DFT results

Within r2SCAN+D3(BJ)-ATM, BiAlMg2O6 (R3, no. 146) (remark: doubtful) is found to have a hole mass (harmonic mean over directions) of 1.933 m_e. Pb4BeMgS6 (Cm, no. 8) was studied in r2SCAN, where its hole mass (harmonic mean over directions) equals 0.669 m_e. PbZrO4 (I41md, no. 109) was studied in r2SCAN, where its hole mass (harmonic mean over directions) equals 1.879 m_e. BiInSb2O6 (Pc, no. 7) was studied in r2SCAN+D4 (remark: doubtful), where its hole mass (harmonic mean over directions) equals 2.434 m_e. CaSn2Se3 (P-3m1) was studied in LDA (remark: doubtful: the gap is so narrow that the bands may be inverted), where its hole mass (harmonic mean over directions) equals 0.149 m_e. lithium tetraselenophosphate (Li3PSe4) (Pmn21, no. 31) was studied in PBEsol, where its hole mass (harmonic mean over directions) equals 1.155 m_e. Within GLLB-SC, Zn2Mg2SSe3 (Cm, no. 8) is found to have a hole mass (harmonic mean over directions) of 0.426 m_e. ZnCaPH (R-3m, no. 166) was studied in PBEsol, where its hole mass (harmonic mean over directions) equals 0.265 m_e, its shear modulus (Hill average) equals 50.66 GPa, its Young's modulus (Hill average) equals 121.3 GPa, its elastic constant C11 equals 149.3 GPa and its elastic constant C12 equals 39.68 GPa. Within HSE06+D3(BJ), C14H6Br2O2 (P-1) (at 2 GPa) (remark: doubtful) is found to have a hole mass (harmonic mean over directions) of 4.452 m_e. BeMg3SeTe3 (Pmm2, no. 25) was studied in r2SCAN (remark: doubtful), where its hole mass (harmonic mean over directions) equals 0.532 m_e. Within HISS, NiLaO6Cl (P312, no. 149) (remark: not the ground state; doubtful) is found to have a hole mass (harmonic mean over directions) of 5.127 m_e. NaClF6 (R-3m, no. 166) was studied in PBEsol, where its hole mass (harmonic mean over directions) equals 4.041 m_e. C4H4I2ZnN2 (Imma, no. 74) was studied in r2SCAN+D3(BJ), where its hole mass (harmonic mean over directions) equals 0.684 m_e. Within MS-PBEl, Si2H2Cl4 (P21/c, no. 14) (uniaxial strain ε = +0.5% along [001]) (remark: doubtful) is found to have a hole mass (harmonic mean over directions) of 6.963 m_e. high-temperature hexagonal barium monoaluminate was studied in optPBE-vdW (remark: doubtful), where its hole mass (harmonic mean over directions) equals 3.236 m_e. Within r2SCAN, brookite titania (uniaxial strain ε = -0.75% along [100]) is found to have a hole mass (harmonic mean over directions) of 1.472 m_e, an energy relative to the unstrained cell of 0.491 meV/atom and a uniaxial stress, positive in tension of -1.535 GPa. In the lab, unstrained TiO2 (anatase, I41/amd) shows a hole mass of 0.8 m_e (298 K). SnGeAs2Se2 (Pnna, no. 52) was studied in r2SCAN+D3(BJ) (remark: doubtful), where its hole mass (harmonic mean over directions) equals 0.672 m_e. Within PBEsol, HgK2Cl4 (C2/m, no. 12) (remark: doubtful) is found to have a hole mass (harmonic mean over directions) of 1.458 m_e. Within r2SCAN, AuKRbAs (P21/m, no. 11) (remark: doubtful) is found to have a hole mass (harmonic mean over directions) of 1.780 m_e. Within r2SCAN, Ti4MgCaO10 (Amm2, no. 38) is found to have a hole mass (harmonic mean over directions) of 2.406 m_e. BaCsBr3 (Pnma, no. 62) was studied in AM05, where its hole mass (harmonic mean over directions) equals 1.697 m_e. Na4ZnMgSi2Se8 (Amm2, no. 38) (at a pressure of 3 GPa) was studied in r2SCAN (remark: doubtful), where its hole mass (harmonic mean over directions) equals 0.979 m_e. Within r2SCAN, SnAu2SSe2 (Cmc21, no. 36) is found to have a hole mass (harmonic mean over directions) of 0.937 m_e. Within r2SCAN, ZnHgPbSe3 (P3m1, no. 156) is found to have a hole mass (harmonic mean over directions) of 0.588 m_e.